{"compound": "Cu2CdZrTe4", "space_group": "Aem2", "method": "BEEF-vdW", "volume of the conventional unit cell [Å³]": 1025, "number of atoms in the cell": 32}
{"compound": "Cu3Ir", "space_group": "I4/mmm", "method": "HSE06 hybrid DFT", "volume of the conventional unit cell [Å³]": 100.0, "number of atoms in the cell": 8}
{"compound": "RbLuBr4", "space_group": "I41/a", "method": "DFT (PBE)", "volume of the conventional unit cell [Å³]": 998.6, "number of formula units Z": 4}
{"compound": "InBAs2", "space_group": "R3m", "method": "PET-OMAD-S (machine-learned potential)", "volume of the conventional unit cell (hexagonal axes, 12 atoms) [Å³]": 244.1, "volume per atom [Å³]": 20.35}